Simulation summary

| formula | symmetry | theory | remark | B/G | longitudinal wave velocity [km/s] | sound velocity v<sub>T</sub> (shear mode) [km/s] | average speed of sound [km/s] | θ<sub>Debye</sub> [K] | κ<sub>L</sub>,min [W m⁻¹ K⁻¹] |
|---|---|---|---|---|---|---|---|---|---|
| P4O7S | P-1 | r2SCAN+rVV10 | - | 1.65 | 3.01 | 1.74 | 1.93 | 233 | 0.59 |
| Sr2Rh3IrGe4 | P-4m2 | DFT (r2SCAN) | metallic, and in good metals electrons carry most of the heat | 1.48 | 4.60 | 2.74 | 3.03 | 338 | 0.79 |
| Zr3PdPtAuZn3 | P-6 | DFT (r2SCAN) | metallic, and in good metals electrons carry most of the heat | 3.11 | 4.48 | 2.13 | 2.39 | 274 | 0.72 |
| AlGa<sub>4</sub>La | Cmcm, orthorhombic | DFT (r2SCAN) | metallic, and in good metals electrons carry most of the heat | 2.59 | 4.09 | 2.06 | 2.31 | 253 | 0.62 |
| BaRbSb | P6<sub>3</sub>/mmc, hexagonal | r2SCAN+rVV10 | - | 1.54 | 3.11 | 1.84 | 2.03 | 178 | 0.32 |
| ScNbCu | P4/nmm | DFT (r2SCAN) | metallic, and in good metals electrons carry most of the heat | 2.48 | 4.99 | 2.56 | 2.86 | 329 | 0.84 |
| Cu<sub>4</sub>Ca<sub>3</sub>Si<sub>2</sub> | C2/m, monoclinic | DFT (r2SCAN) | metallic, and in good metals electrons carry most of the heat | 2.19 | 4.82 | 2.57 | 2.87 | 317 | 0.77 |
| Mg<sub>9</sub>YLa<sub>2</sub> | R-3m, rhombohedral | DFT (r2SCAN) | metallic, and in good metals electrons carry most of the heat | 2.11 | 4.58 | 2.47 | 2.76 | 275 | 0.59 |
| ordered Hf<sub>0.5</sub>Zr<sub>0.5</sub>As | P-6m2, hexagonal | DFT (r2SCAN) | metallic, and in good metals electrons carry most of the heat | 1.82 | 5.11 | 2.88 | 3.20 | 350 | 0.82 |
| LaCa<sub>4</sub>Sr<sub>2</sub> | P3m1, trigonal | DFT (r2SCAN) | metallic, and in good metals electrons carry most of the heat | 1.84 | 3.44 | 1.93 | 2.15 | 178 | 0.32 |
| ordered Sn<sub>0.875</sub>Ge<sub>0.125</sub>O<sub>2</sub> | Immm, orthorhombic | DFT (r2SCAN) | - | 2.08 | 7.10 | 3.84 | 4.29 | 562 | 1.6 |
| Ta<sub>4</sub>CSe<sub>5</sub> | C2/m, monoclinic | DFT (r2SCAN) | metallic, and in good metals electrons carry most of the heat | 1.35 | 3.77 | 2.30 | 2.54 | 282 | 0.65 |
| RuMoV | P4/nmm, tetragonal | DFT (r2SCAN) | metallic, and in good metals electrons carry most of the heat | 2.28 | 6.47 | 3.40 | 3.81 | 468 | 1.3 |
| Ti<sub>5</sub>Si<sub>2</sub>Sb<sub>2</sub> | Cmce, orthorhombic | DFT (r2SCAN) | metallic, and in good metals electrons carry most of the heat | 2.31 | 5.82 | 3.05 | 3.41 | 391 | 0.98 |
| ZrNb2Ge2 | P4/mbm | DFT (r2SCAN) | metallic, and in good metals electrons carry most of the heat | 1.63 | 6.18 | 3.59 | 3.99 | 457 | 1.1 |
| Ta2MnAl3 | R-3m | DFT (r2SCAN) | metallic, and in good metals electrons carry most of the heat | 1.29 | 6.02 | 3.72 | 4.10 | 493 | 1.2 |